r²SCAN+rVV10 run on fluorosulfuryl azide (N3SO2F) in Cc, No. 9 finished: lattice energy = 62.2 kJ/mol